According to r2SCAN+U, Cs2LiCr3F12 in R-3m has a unit cell volume (hexagonal axes) of 808.4 Å³ and a number of atoms in the cell of 54.
According to SevenNet-l3i5 (machine-learned potential), MnSO4 in Cmcm has a unit-cell volume of 304.4 Å³, a number of atoms in the cell of 24 and a volume per atom of 12.68 Å³.
At the Tersoff (force field) level, SiGe in P3m1 shows a unit cell volume of 170.2 Å³ and a number of formula units Z of 4.
According to PW91, TaVO5 in Pm has a unit cell volume of 89.62 Å³ and a number of formula units Z of 1.
According to r2SCAN+rVV10, BaSr2SnCl8 in Pmmm has a cell volume V of 345.1 Å³ and a number of atoms in the cell of 12.
At the PBEsol level, Zr2Ni2Sn in Cmmm shows a conventional cell volume (Z = 2) of 171.4 Å³.
At the r2SCAN+rVV10 level, Ca3MgPNI2 in Pm shows a volume of the unit cell of 197.7 Å³ and a number of atoms in the cell of 8.
According to optB88-vdW, SrMn2As2 in P-3m1 has a conventional cell volume (Z = 1) of 111.2 Å³.
At the r2SCAN level, TiRu3 in Pm-3m shows a conventional cell volume of 55.97 Å³ and a number of atoms in the cell of 4.
According to PBEsol, SnSb in Pmna has a volume of the conventional unit cell (8 atoms) of 220.9 Å³.
According to PBE, Ge2N2O in Cmc21 has a unit cell volume of 285.2 Å³, a number of atoms in the cell of 20 and a volume per atom of 14.26 Å³.
At the r2SCAN level, orthorhombic Zr3N4 shows a cell volume of 347.8 Å³ and a number of atoms in the cell of 28.
According to PBEsol, CsLaS2 in R-3m has a unit-cell volume (hexagonal axes) of 378.2 Å³ and a number of atoms in the cell of 12.
At the rev-vdW-DF2 level, CF5NS2 in P-1 shows a volume of the conventional unit cell of 274.2 Å³ and a number of formula units Z of 2.
According to r2SCAN, MgIr4Al3 in P4/mmm has a cell volume (Z = 1) of 109.0 Å³.
At the r2SCANh level, ZnNiSi2O6 in C2/c shows a conventional cell volume (Z = 4) of 426.8 Å³.
According to r2SCAN, SrWO4 in I41/amd has a unit cell volume of 405.7 Å³ and a number of atoms in the cell of 24.
According to PET-OMAD-S (machine-learned potential), SrPt3C in P4mm has a volume of the unit cell of 79.21 Å³, a number of atoms in the cell of 5 and a volume per atom of 15.84 Å³.
At the r2SCAN+rVV10 level, SiS2 in P21/c shows a unit cell volume of 274.3 Å³ and a number of formula units Z of 4.
According to r2SCAN, Nb2Mn2Co4Sb3As in C2 has a conventional cell volume of 398.4 Å³ and a number of formula units Z of 2.
According to r2SCAN, FeIrPdGa in F-43m has a conventional cell volume of 222.5 Å³, a number of atoms in the cell of 16 and a volume per atom of 13.91 Å³.
According to PBEsol, Fe2RuPd in Pmmm has a conventional cell volume of 50.46 Å³ and a number of atoms in the cell of 4.
At the PBEsol level, WPtPd in Imm2 shows a volume of the unit cell (Z = 2) of 88.70 Å³ and a volume per atom of 14.78 Å³.
According to PBEsol, InBN2 in P3m1 has a unit-cell volume (Z = 1) of 41.54 Å³.